Simulation summary

Interstitial silver in Al₂O₃ glass (site-averaged) was studied in r²SCAN (remark: the same calculation in HSE06 failed its lab check; a learned potential made the glass), where its transition level above valence band (+3/+2) equals -0.88 eV, its transition level above valence band (+2/+1) equals -0.23 eV, its transition level above valence band (+1/0) equals 3.46 eV, its transition level above valence band (0/-1) equals 3.27 eV and its transition level above valence band (+1/-1) equals 3.37 eV.
Within HSE, a sulfur-on-arsenic antisite in ScAsS₃ in Pnma, No. 62 (remark: further charges may be stable) is found to have a transition level above valence band (+1/-1) of 0.64 eV and a transition level below conduction band (+1/-1) of 0.95 eV.
Ti on Hf's site in HfZrO4 in Pc (an ordered alloy) was studied in r²SCAN, where its transition level above valence band (+1/0) equals -0.06 eV, its transition level above valence band (0/-1) equals 3.30 eV and its transition level above valence band (-1/-2) equals 4.23 eV.
Within HSE, a vacancy on the oxygen sublattice in tausonite (STO) (remark: further charges may be stable; The perfect crystal gains by a distortion that a defect or a carrier set off in another calculation, so it is probably unstable at 0 K, and these numbers are for the undistorted form) is found to have a transition level above valence band (+2/+1) of 3.34 eV, a transition level below conduction band (+2/+1) of 0.00 eV, a transition level above valence band (+1/0) of 3.34 eV and a transition level below conduction band (+1/0) of 0.00 eV.
Lead substituting for carbon in 4H-silicon carbide (Wyckoff position 2b at (1/3, 2/3, 0.44)) was studied in HSE, where its transition level above valence band (+3/+2) equals 0.27 eV, its transition level below conduction band (+3/+2) equals 2.88 eV, its transition level above valence band (+2/+1) equals 0.61 eV, its transition level below conduction band (+2/+1) equals 2.53 eV, its transition level above valence band (+1/0) equals 1.09 eV and its transition level below conduction band (+1/0) equals 2.06 eV.
A sulfur-on-silicon antisite in Ag₂HgSiS₄ in Pmn2₁, No. 31 was studied in r2SCAN with HSE06 band edges, where its transition level above valence band (+2/+1) equals 0.34 eV, its transition level below conduction band (+2/+1) equals 1.32 eV, its transition level above valence band (+1/0) equals 0.65 eV and its transition level below conduction band (+1/0) equals 1.00 eV.
Sn on In's site in InGa2As3 in Cc was studied in r2SCAN+rVV10 with HSE06 band edges, where its transition level above valence band (+1/0) equals 1.00 eV and its transition level below conduction band (+1/0) equals 0.00 eV.
Silicon substituting for vanadium in scheelite-type yttrium orthovanadate in I4₁/a, No. 88 was studied in r2SCAN with HSE06 band edges (remark: further charges may be stable), where its transition level above valence band (0/-1) equals 1.28 eV and its transition level below conduction band (0/-1) equals 3.12 eV.
Lithium substituting for magnesium in ordered Mg₀.₂Cd₀.₈Se in I4̄, No. 82 was studied in HSE (remark: further charges may be stable), where its transition level above valence band (+1/-1) equals 0.32 eV and its transition level below conduction band (+1/-1) equals 1.62 eV.
O vacancy in alpha-ZnP2O6 in C2/c (site 8f at 0.15 0.49 0.46) was studied in HSE (remark: further charges may be stable), where its transition level above valence band (+2/0) equals 3.19 eV, its transition level below conduction band (+2/0) equals 3.89 eV, its transition level above valence band (0/-1) equals 5.61 eV, its transition level below conduction band (0/-1) equals 1.47 eV, its transition level above valence band (-1/-2) equals 5.70 eV and its transition level below conduction band (-1/-2) equals 1.38 eV.
Within r2SCAN with HSE06 band edges, nickel substituting for niobium in potassium triniobate (KNb₃O₈) in Cmcm, No. 63 (8f (0, 0.37, 0.06)) (remark: further charges may be stable) is found to have a transition level above valence band (+3/+2) of 0.53 eV, a transition level below conduction band (+3/+2) of 3.60 eV, a transition level above valence band (+2/+1) of 1.20 eV, a transition level below conduction band (+2/+1) of 2.92 eV, a transition level above valence band (+1/0) of 1.74 eV and a transition level below conduction band (+1/0) of 2.38 eV.
Within r2SCAN with HSE06 band edges, O vacancy in Ba2ScSbO6 in Fm-3m (remark: further charges may be stable) is found to have a transition level above valence band (+2/+1) of 2.33 eV, a transition level below conduction band (+2/+1) of 3.01 eV, a transition level above valence band (+1/0) of 2.45 eV and a transition level below conduction band (+1/0) of 2.90 eV.
A silicon-on-magnesium antisite in high-pressure clinoenstatite (magnesium metasilicate) in C2/c, No. 15 (atomic position 4e: 0, 0.1, 0.25) was studied in r2SCAN with HSE06 band edges (remark: further charges may be stable), where its transition level above valence band (+2/0) equals 4.80 eV and its transition level below conduction band (+2/0) equals 1.84 eV.
Nitrogen substituting for selenium in Mg₂OSe in Pmmn, No. 59 was studied in r2SCAN with HSE06 band edges (remark: further charges may be stable), where its transition level above valence band (0/-1) equals 0.84 eV and its transition level below conduction band (0/-1) equals 2.73 eV.
Interstitial hydrogen in CdInAsS in R3m, No. 160 was studied in HSE, where its transition level above valence band (+1/0) equals 0.91 eV and its transition level below conduction band (+1/0) equals 0.00 eV.
A vanadium self-interstitial in columbite-type zinc metavanadate was studied in r2SCAN with HSE06 band edges (remark: further charges may be stable), where its transition level above valence band (+5/+4) equals 2.02 eV, its transition level below conduction band (+5/+4) equals 1.48 eV, its transition level above valence band (+4/+2) equals 2.41 eV, its transition level below conduction band (+4/+2) equals 1.10 eV, its transition level above valence band (+2/+1) equals 2.49 eV and its transition level below conduction band (+2/+1) equals 1.02 eV.
Cd vacancy in Ag2CdZn3Ga2S8 in P1 was studied in r2SCAN with HSE06 band edges (remark: further charges may be stable), where its transition level above valence band (-1/-2) equals 1.05 eV and its transition level below conduction band (-1/-2) equals 1.61 eV.
Interstitial Sc in Sc3GaO6 in R-3 was studied in HSE, where its transition level above valence band (+1/0) equals 5.48 eV and its transition level below conduction band (+1/0) equals 0.78 eV.
Aluminum substituting for germanium in barium tetragermanate (BaGe₄O₉) in P321, No. 150 (1a (0, 0, 0)) was studied in HSE (remark: The perfect crystal gains by a distortion that a defect or a carrier set off in another calculation, so it is probably unstable at 0 K, and these numbers are for the undistorted form), where its transition level above valence band (0/-1) equals 0.99 eV and its transition level below conduction band (0/-1) equals 4.25 eV.
A cadmium self-interstitial in mercury cadmium selenide HgCd₂Se₃ in Cc, No. 9 was studied in HSE (remark: further charges may be stable), where its transition level above valence band (+2/+1) equals 0.91 eV, its transition level below conduction band (+2/+1) equals 0.02 eV, its transition level above valence band (+1/0) equals 0.94 eV and its transition level below conduction band (+1/0) equals 0.00 eV.
A vacancy on the thallium sublattice in lithium thallium sulfide LiTlS in P4/nmm, No. 129 was studied in HSE, where its transition level above valence band (0/-1) equals 0.00 eV and its transition level below conduction band (0/-1) equals 1.51 eV.
Within HSE, interstitial hydrogen in barium strontium oxide Ba₂SrO₃ in Immm, No. 71 is found to have a transition level above valence band (+1/-1) of 2.84 eV and a transition level below conduction band (+1/-1) of 0.70 eV.
Within DD-RSH-CAM, interstitial H in Ge2SiS4 in P21/c is found to have a transition level above valence band (+1/-1) of 1.79 eV and a transition level below conduction band (+1/-1) of 1.60 eV.
Nitrogen substituting for sulfur in SrLaAgSe₂S in Cmcm, No. 63 was studied in r2SCAN+rVV10 with HSE06 band edges (remark: further charges may be stable), where its transition level above valence band (0/-1) equals 0.36 eV and its transition level below conduction band (0/-1) equals 1.95 eV.
Magnesium substituting for copper in copper gallium aluminum selenide Cu₂GaAlSe₄ in I4̄2m, No. 121 was studied in r2SCAN with HSE06 band edges, where its transition level above valence band (+1/0) equals 1.35 eV and its transition level below conduction band (+1/0) equals 0.02 eV.
Fluorine substituting for tellurium in AgCuZnSnTe₄ in I4̄, No. 82 was studied in r2SCAN+rVV10 with HSE06 band edges (remark: further charges may be stable), where its transition level above valence band (+1/-1) equals 0.14 eV and its transition level below conduction band (+1/-1) equals 0.30 eV.
Fluorine substituting for sulfur in sodium indium tin sulfide NaInSnS₄ in I4̄, No. 82 was studied in HSE (remark: further charges may be stable), where its transition level above valence band (+1/-1) equals 2.21 eV and its transition level below conduction band (+1/-1) equals 0.96 eV.
Arsenic substituting for silicon in tricadmium silicate (Cd₃SiO₅) in P4/nmm, No. 129 was studied in r2SCAN with HSE06 band edges, where its transition level above valence band (+1/0) equals 2.50 eV and its transition level below conduction band (+1/0) equals 0.02 eV.
Within HSE, interstitial H in CdGaSbSe in R3m (remark: further charges may be stable) is found to have a transition level above valence band (+1/-1) of 0.96 eV and a transition level below conduction band (+1/-1) of 0.01 eV.
Within r2SCAN+rVV10 with HSE06 band edges, Li on Mg's site in Mg2CdZn2Te5 in I-4m2 (remark: further charges may be stable) is found to have a transition level above valence band (0/-1) of 0.20 eV and a transition level below conduction band (0/-1) of 2.13 eV.
Cr vacancy in SrCrO4 in I41/a was studied in r2SCAN with HSE06 band edges, where its transition level above valence band (+3/+2) equals 0.61 eV, its transition level below conduction band (+3/+2) equals 3.24 eV, its transition level above valence band (+2/+1) equals 1.06 eV, its transition level below conduction band (+2/+1) equals 2.79 eV, its transition level above valence band (+1/0) equals 3.04 eV and its transition level below conduction band (+1/0) equals 0.81 eV.
Te on Sb's site in K3Au3Sb2 in R-3m was studied in r2SCAN+rVV10 with HSE06 band edges, where its transition level above valence band (+1/0) equals 1.38 eV and its transition level below conduction band (+1/0) equals 0.01 eV.